First-principles data

formula  space group  theory  remark  result
Sn3As4  P-43m  HSE06+SOC  -  intrinsic carrier density at 600 K 2.6e+15 cm^-3; intrinsic carrier density at 900 K 1.7e+17 cm^-3
Sr3Te2S  P-3m1  r2SCAN+SOC  -  intrinsic carrier density at 900 K 9.4e+14 cm^-3
Ca4GeSi  R-3m  r2SCAN+SOC  The undoped crystal's own electrons and holes change the coefficient by 10 μV/K or more up to 10¹⁹ per cm³ at 600 K and up to 10²⁰ at 900 K, and the second set's often at heavier doping and lower temperature too. Those values, of which some even have their sign reversed, hang on the gap, and on giving electrons and holes the same relaxation time. r2SCAN usually makes a gap too narrow  intrinsic carrier density at 600 K 2.9e+17 cm^-3; intrinsic carrier density at 900 K 6.4e+18 cm^-3
Al2Ru3Si3  P-1, no. 2  r2SCAN+SOC  The undoped crystal's own electrons and holes change the coefficient by 10 μV/K or more up to 10¹⁸ per cm³ at 300 K, up to 10¹⁹ at 600 K and up to 10²⁰ at 900 K, and the second set's often at heavier doping and lower temperature too. Those values hang on the gap, and on giving electrons and holes the same relaxation time. HSE06 gives these bands a gap of 0.60 eV  intrinsic carrier density at 300 K 2.2e+17 cm^-3; intrinsic carrier density at 600 K 6.6e+18 cm^-3; intrinsic carrier density at 900 K 3.5e+19 cm^-3
Rh2(SO4)3  R-3  r2SCAN+SOC  The holes are so heavy that they may hop rather than move in bands, which the calculation assumes  intrinsic carrier density at 900 K 1.4e+16 cm^-3
MgGa2SiAs4  I-42m  r2SCAN+SOC  -  intrinsic carrier density at 600 K 3.4e+14 cm^-3; intrinsic carrier density at 900 K 3.3e+16 cm^-3
BaH3NaPd  P63/mmc, no. 194  r2SCAN+SOC  -  intrinsic carrier density at 900 K 3.8e+15 cm^-3
Cu2In2S5Zn  Cm, no. 8  HSE06+SOC  -  intrinsic carrier density at 600 K 3.3e+14 cm^-3; intrinsic carrier density at 900 K 2.6e+16 cm^-3
LaOPZn  P4/nmm, no. 129  HSE06+SOC  -  intrinsic carrier density at 900 K 9.4e+15 cm^-3
BaPtS2  Cmcm, no. 63  HSE06+SOC  -  intrinsic carrier density at 600 K 1.8e+16 cm^-3; intrinsic carrier density at 900 K 7.3e+17 cm^-3
Pd(AsF6)2  P-1  r2SCAN+SOC  The undoped crystal's own electrons and holes change the coefficient by 10 μV/K or more up to 10¹⁹ per cm³ at 600 K and up to 10²⁰ at 900 K, and the second set's often at heavier doping and lower temperature too. Those values, of which some even have their sign reversed, hang on the gap, and on giving electrons and holes the same relaxation time. r2SCAN usually makes a gap too narrow. HSE06 gives these bands a gap of 2.97 eV; The holes are so heavy that they may hop rather than move in bands, which the calculation assumes  intrinsic carrier density at 600 K 2.9e+17 cm^-3; intrinsic carrier density at 900 K 8.5e+18 cm^-3
Ba4CuO12W2Y  P4/mmm, no. 123  HSE06+SOC  -  intrinsic carrier density at 900 K 6.8e+16 cm^-3
BaCuLaSe2Te  Cmcm, no. 63  HSE06+SOC  -  intrinsic carrier density at 900 K 3.8e+15 cm^-3
ordered Hg0.5Cd0.5Se  Pmn21, no. 31  HSE06+SOC  -  intrinsic carrier density at 300 K 4.3e+13 cm^-3; intrinsic carrier density at 600 K 3.5e+16 cm^-3; intrinsic carrier density at 900 K 4.5e+17 cm^-3
BaCu2SiS4  I222  r2SCAN+SOC  -  intrinsic carrier density at 900 K 9e+15 cm^-3
AgBSe2  P-1  HSE06+SOC  -  intrinsic carrier density at 900 K 2.7e+15 cm^-3